Cu4 Sb1 Sn1 [P4/mmm] by r2SCAN+SOC -> unit cell volume 95.70 Å³, number of formula units Z 1, volume per atom 15.95 Å³
Hf1 O8 Zr3 [Pmmm] by GGA-PBE -> unit cell volume 155.8 Å³, number of formula units Z 1
zinc-blende HfC [F-43m] by GGA-PBEsol -> volume of the conventional unit cell (Z = 4) 124.6 Å³
Co1 Ge2 Ru1 Ti2 [Pmc2₁] by mBEEF -> volume of the conventional unit cell 169.5 Å³, number of formula units Z 2
Co3 Ni1 [I4/mmm] by GGA-PBEsol -> unit cell volume 166.0 Å³, number of formula units Z 4
InAlN2 [P3m1] by WC -> unit cell volume 51.92 Å³, number of atoms in the cell 4
Nb8 S1 [Amm2] by r²SCAN -> unit cell volume 316.4 Å³, number of formula units Z 2
Ge3 Si4 Sn1 [P3m1] by MACE-MPA-0 (machine-learned potential) -> unit-cell volume (8 atoms) 186.6 Å³